Calculated properties

## raspite (lead tungstate) in P2_1/c
r2SCAN+rVV10 results
unit cell volume: 355.7 Å³
number of formula units Z: 4
volume per atom: 14.82 Å³

## In3Ga2Al3N8 in Pm
MACE-MPA-0 (machine-learned potential) results
unit cell volume (16 atoms): 203.4 Å³
volume per atom: 12.71 Å³

## ordered Sr2Au3Al0.5Ga0.5 in Fmm2
DFT-r2SCAN results
cell volume V: 1217 Å³
number of atoms in the cell: 48
volume per atom: 25.36 Å³

## NaSnVO4 in Imma
DFT-r2SCAN results
unit cell volume (Z = 4): 348.9 Å³